Computed values

HSE06 gives TiThRbS₄ [P4/nmm] a theoretical bandgap of 1.34 eV.
r²SCAN predicts that ordered Ti₂Ga₀.₅Al₀.₅ [P4/mmm] has a mean Bader charge on gallium atoms of -1.26 e and a mean Bader charge on aluminum atoms of -1.03 e.
r²SCAN predicts that Sc3CSb [Pm-3m] (remark: metallic, and in good metals electrons carry most of the heat) has a Pugh ratio (K/G) of 1.33, a v_l of 6.64 km/s, a transverse sound velocity of 4.07 km/s, a mean sound speed of 4.49 km/s, a Debye temperature (Θ_D) of 507 K and a theoretical minimum κ_L of 1.2 W/mK.
r²SCAN-L gives Hf₂CP [P6₃/mmc] an electronic DOS in a window of about ±0.2 eV centered on the Fermi energy of 0.376 states/eV per atom.
r²SCAN+D4 predicts that GaTe₃ [P3̄m1] has a D_calc of 5.80 g/cc and an energy relative to competing phases of 138 meV atom⁻¹.
r²SCAN predicts that La4Pt2O [I4/mmm] has an interband part of Im ε(ω) at a photon energy of 3 eV of 8.3 and an interband part of Im ε(ω) at a photon energy of 5 eV of 6.7.
r²SCAN predicts that ScBi₃S₆ [R3̄] has a modulus of rigidity (G) of 17 GPa and a Young modulus of 45 GPa.
r²SCAN predicts that TiTa2Ge2 [P4/mbm] has a DOS at the Fermi level of 0.26 per eV per atom.
r²SCAN gives Al₃Cu₂Ir [Cmmm] a mean atomic volume of 13.1 Å³/atom.
r²SCAN+U predicts that NiLa₄O₈ [Cmmm] has an electron occupation of the 5d subshell per lanthanum atom of 1.1, a band center ε_5d − E_VBM of occupied La states of -2.43 eV, an electron occupation of the 4f subshell per lanthanum atom of 0.2, a band center ε_4f − E_VBM of occupied La states of -1.63 eV, an electron occupation of the 3d subshell per nickel atom of 8.0 and a band center ε_3d − E_VBM of occupied Ni states of -3.98 eV.
r²SCAN+rVV10 predicts that the (103) facet of Mg₂BaSb₂ [I4/mmm] (terminated by Mg over Sb) has a Mg surface-atom displacement along the outward normal, referenced to the slab center of -0.07 Å.
r²SCAN predicts that Sn₂CuNiCo [P3m1] (lattice fixed to that of CoNiCuAl₂) (remark: without LO-TO splitting) has a highest phonon wavenumber at q = 0 (without LO–TO splitting) of 370 1/cm.
r²SCAN gives V₂Ac₃N₆ [I4/mmm] an enthalpy of formation of -1.42 eV atom⁻¹.
r²SCAN+rVV10 gives Cu₂BaGeTe₄ [Ama2] a total magnetic moment per atom of 0.00 Bohr magnetons per atom.
LDA gives Al₅Cu₃ [Fmm2] (lattice fixed to that of Ag₃Al₅) a theoretical bandgap of 0.00 eV.
PBEsol predicts that GaCaLiF₆ [P312] has an enthalpy of formation of -3.19 eV atom⁻¹.
r²SCAN predicts that RuNi₄Cr [C2/m] has a total magnetic moment per atom of 0.00 Bohr magnetons per atom.
r²SCAN gives InAuBa₂ [P4/mmm] an electric field gradient V_zz at Ba of -3.68 ×10²¹ V/m², a magnitude of C_Q(Ba) of 21.0 MHz, a highest Ba NQR frequency of 10.7 MHz, an electric field gradient V_zz at In of 6.09 ×10²¹ V/m² and an indium electric field gradient (EFG) asymmetry parameter of 0.00.
r²SCAN predicts that Pb₂Ni₂BaO₇ [I4/mmm] (lattice fixed to that of BaNi₂Sn₂O₇) has a minimum optical phonon frequency ω_min at the Γ point (imaginary modes negative) of 73.74 1/cm.
r²SCAN predicts that ZnAg₂Pt₅B₂ [P4/mbm] has a mean Bader charge on platinum atoms of -0.40 e, a mean Bader charge on silver atoms of 0.33 e, a mean Bader charge on zinc atoms of 0.54 e and a mean Bader charge on boron atoms of 0.39 e.
r²SCAN gives Ga₄ZnRh₃Ca₂ [P4̄m2] an optical reflectivity R at 450 nm of 54 %, an optical reflectivity R at 550 nm of 59 %, an optical reflectivity R at 633 nm of 66 % and an optical reflectivity R at 650 nm of 69 %.
r²SCAN+U predicts that Mo₂CrO₆ [P4₂/mnm] has a total magnetic moment per atom of 0.67 Bohr magnetons per atom.
r²SCAN predicts that lanthanum selenite [Pnma] has a 1D u_rms(La) at 0 K of 0.035 Å, a 1D u_rms(Se) at 0 K of 0.040 Å and a 1D u_rms(O) at 0 K of 0.065 Å.
r²SCAN predicts that NbCaO₄ [P1̄] has an upper limit of the phonon spectrum of 968 1/cm, an average phonon wavenumber of 372 1/cm, a Debye temperature θ_D from the average phonon frequency of 714 K, a largest phonon band gap of 91 1/cm, an E_ZPE of 69.2 meV atom⁻¹ and a constant-volume specific heat (Cv, 298 K) of 0.572 J/g·K.
r²SCAN+U predicts that VSbP₂O₈ [P2₁/m] has a single-crystal elastic constant C44 of 48.8 GPa, a single-crystal elastic constant C55 of 26.0 GPa, a single-crystal elastic constant C66 of 25.2 GPa, a single-crystal elastic constant C15 of -17.9 GPa, a single-crystal elastic constant C25 of 22.4 GPa and a single-crystal elastic constant C35 of -22.8 GPa.
r²SCAN gives ZrCuGe2 [P4/nmm] a phonon energy ħω below which 50% of the resistivity ρ(77 K) arises of 19 meV.
HSE06 gives Sb(As) (next to 4 Y and 2 Zr) in ZrY₃As₄ [Cmmm] (site fraction 1/16) a substitution energy of 1.12 eV.
r²SCAN+U gives zircon-type uranium(IV) silicate a m_e* in the ab plane of 8.4 m0 and an electron mass parallel to the c-axis of 38 m0.
r²SCAN predicts that NbTiB₄ [P6/mmm] has a single-crystal elastic constant C11 of 656 GPa, a single-crystal elastic constant C12 of 89.6 GPa, a single-crystal elastic constant C13 of 142 GPa, a single-crystal elastic constant C33 of 462 GPa and a single-crystal elastic constant C44 of 256 GPa.
r²SCAN gives yttrium oxytungstate [P2₁2₁2₁] (remark: without LO-TO splitting) a highest phonon wavenumber at q = 0 (without LO–TO splitting) of 837 1/cm.
r²SCAN gives Fe₉V₂Hf [R3̄m] a theoretical band gap with SOC of 0.00 eV.
r²SCAN gives Ga₂Cu₃ [C2/m] a mean Bader charge on copper atoms of -0.10 e and a mean Bader charge on gallium atoms of 0.14 e.